First-principles data

Task: estimate the r²SCAN+U result for Rb$_{2}$Co(SeO$_{4}$)$_{2}$·6H$_{2}$O Tutton's salt.
Answer: pressure derivative of the band gap -62.4 meV/GPa, calculated band gap volume deformation potential 1.61 eV, calculated derivative of the smallest direct gap with respect to ln V 1.62 eV, d ln M/d ln V -0.01 and bulk modulus (K) 25.9 GPa

Task: estimate the HSE06 + spin-orbit coupling result for the interface of Ge with AlAs$_{1-x}$P$_{x}$ (x = 0.0625), strained to GaAs (110).
Answer: valence band offset ΔE$_{v}$ (positive if lower in AlAs$_{0.9375}$P$_{0.0625}$) 1.294 eV, calculated bandgap of Ge 0.711 eV and calculated bandgap of AlAs$_{0.9375}$P$_{0.0625}$ 1.986 eV

Q: What does r2SCAN meta-GGA give for monoclinic AuPd$_{4}$Pt$_{2}$ (space group C2/m, #12)?
A: The shortest Pd–Pd distance is 2.76 Å, the NN Pd–Pt separation is 2.76 Å, the shortest Pt–Pt distance is 2.76 Å and the NN Pd–Au separation is 2.78 Å.

Task: estimate the HISS result for RhPtNiAl3 (space group P3m1) (-3% biaxial strain in the (0001) plane).
Answer: DOS within ~0.2 eV of E$_{F}$ 0.368 states/eV per atom

Task: estimate the r2SCAN meta-GGA result for monoclinic PbRb$_{2}$Se$_{4}$Sn$_{2}$ (space group C2/m, #12).
Answer: mean atomic volume 32.9 Å³/atom

Task: estimate the r2SCAN meta-GGA result for tetragonal Be$_{2}$CoNi (space group I4/mmm, #139).
Answer: r2SCAN resistivity of a square wire of width 8 nm at 300 K, including any spin-orbit correction 13.9 uOhm cm, Drude relaxation time at 300 K (r2SCAN, with any spin-orbit correction) 37.3 fs, phonon-limited resistivity at 77 K from the Ziman formula (r2SCAN, including any spin-orbit correction) 0.28 uOhm cm, Drude plasma frequency from r2SCAN, SOC-corrected where applicable 5.93 eV, relative increase in electron-phonon resistivity with temperature at 300 K in r²SCAN (spin-orbit correction included, if any) 0.442 % per K and resistivity along the most resistive direction divided by that along the least resistive (r²SCAN, any spin-orbit correction included) 1.06

Q: What does r2SCAN meta-GGA give for a (302)-oriented CaFe2O4-type strontium yttrate surface?
A: The surface energy σ is 1.20 J/m^2.

Q: What does r2SCAN meta-GGA give for K4P2S6·4H2O (space group P21/c) (remark: without LO-TO splitting)?
A: The maximum zone-center phonon frequency (no LO-TO splitting) is 3599 cm⁻¹.